Computed values

crystal	symmetry	system	method	remark	result	lab value
Mg2Zn2Ga	Immm	-	r2SCAN	-	wavelength (dip in reflectance) 550 nm; reflectance (dip in reflectance) 69 %	-
Sc2TeSe	P63/mmc	-	r²SCAN-L	-	density of states within about 0.2 eV of the Fermi level 0.448 states/eV per atom	-
Cs2SiTeSe2	C2/m	-	r²SCAN+rVV10	-	energy above hull 0.0 meV/atom; cohesive energy 3.45 eV/atom; density 4.16 g/cm³; formation energy with spin-orbit coupling -1.072 eV/atom	-
cubic Sc2O3	Ia-3	Zr on Sc's site next to a vacancy of Sc	HSE06	the host may rearrange around Zr_Sc–v_Sc(+2); shallow levels aren't counted	highest stable charge 2 e	-
SrAlSiN3	Cc	-	r2SCAN	-	formation energy -1.47 eV/atom	-
LiSmSn	P63mc	-	r2SCAN	-	mean Bader charge (Li) 0.84 e; mean Bader charge (Sm) 1.40 e; mean Bader charge (Sn) -2.24 e	-
disilicon dinitride oxide	Cmc2_1	Si-site Mo	HSE06	-	transition level above valence band (-1/-2) 5.55 eV; transition level below conduction band (-1/-2) 1.03 eV; transition level above valence band (-2/-3) 5.80 eV; transition level below conduction band (-2/-3) 0.78 eV	-
Li2NiW2O8	P-1	at 600 K	r²SCAN+U	-	lattice thermal conductivity (a) 3.0 W/(m K); lattice thermal conductivity (b) 2.8 W/(m K); lattice thermal conductivity (c) 2.8 W/(m K)	-
Bi3InSn2Se8	C2/m	interstitial H atom, in the growth that favours it most	r²SCAN+rVV10 with HSE06 band edges	-	formation energy with Fermi level in mid gap 1.08 eV	-
Na3YbBr6	C2	-	r²SCAN+rVV10	-	electron density of states mass 16 m_e; effective density of conduction states at 300 K 1.7e+21 per cm³; distance to the next conduction band of its spin 4.85 eV; hole mass 3.9 m_e; hole density of states mass 4.9 m_e; effective density of valence states at 300 K 2.7e+20 per cm³	-
ZnInGaSe4	I-4	-	PBEsol	-	longitudinal speed of sound in a polycrystal 3.591 km/s; transverse speed of sound in a polycrystal 2.045 km/s; elastic Debye temperature 231.7 K	-
gallium monosulfide	R3m	-	revPBE0	-	calculated smallest direct gap 3.507 eV	GaS (hexagonal, P63/mmc): smallest direct gap = 3.05 eV
CePu2N4	Fd-3m	-	r2SCAN	-	mean electron effective mass 1.60 m_e	-
RbLiPaSe3	Cmcm	-	r²SCAN+rVV10 shifted to the HSE06 gap	-	calculated onset above band gap 0.23 eV; onset of direct absorption at 10 per μm 4.50 eV; direct absorption at 589 nm 0.00 per μm; efficiency of an ideal solar cell 0.5 μm thick by direct absorption 8.9 %	-
CaCu8As4	I4/m	-	r2SCAN	-	mean interband ε2 from 800 to 2500 nm 19	-
TbTmGeCl2	P3m1	-	r²SCAN+rVV10	-	electron density of states mass 0.99 m_e; effective density of conduction states at 300 K 2.5e+19 per cm³; distance to the next conduction band 2.45 eV; hole mass 0.96 m_e; hole density of states mass 2.3 m_e; effective density of valence states at 300 K 8.8e+19 per cm³	-